First-principles data

- ZrS2 (P-3m1): r²SCAN+rVV10 volume of the conventional unit cell 68.52 Å³, number of formula units Z 1
- Mg2Zn3O5 (I4/mmm): DFT (r2SCAN) volume of the conventional unit cell 191.6 Å³, number of formula units Z 2, volume per atom 9.581 Å³